Computed values

## SrTa2O6 (strontium tantalum oxide) (No. 162)
GGA-PBE results
total spin moment per formula unit: 0.00 μB

## intermetallic ScZrVMn (No. 47)
GGA-PBE results
remark: not the ground state
total spin moment per formula unit: 4.86 μB